1. orthorhombic BaMn₂O₃ in Immm: r2SCAN+U magnetic moment per formula unit 0.00 μB
2. Sc2Fe in P-1: r2SCAN (remark: the magnetic order is undecided) magnetic moment per formula unit 0.00 μB
3. orthorhombic RbBi₂F₇ in Pmmn: r2SCAN magnetic moment per formula unit 0.00 μB
4. CsGe2 in P63/mmc: r2SCAN magnetic moment per formula unit 0.00 μB